Calculated properties

| Formula | System | observed | Method | Remark | Refractive index | Double refraction |
|---|---|---|---|---|---|---|
| Be3Al2Si6O18 beryl | using r2SCAN+D4 cell and atomic positions | refractive index 1.58 (beryl, single crystal, at 589 nm), size of the birefringence 0.006 (beryl, at 589 nm, uniaxial negative) | DFT (r2SCAN) | of the electrons alone, at long wavelengths | 1.56 | 0.00161 |